Formula  Symmetry  Method  Result
yttrium gallium oxide (Y$_4$Ga$_2$O$_9$)  P2$_1$/c, no. 14  r2SCAN+rVV10  energy of formation -3.33 eV/atom
MnCu6Ge2  C2/m  DFT (r2SCAN)  nearest neighbours (Cu–Cu) 2.46 Å; nearest neighbours (Cu–Ge) 2.53 Å; nearest neighbours (Mn–Cu) 2.57 Å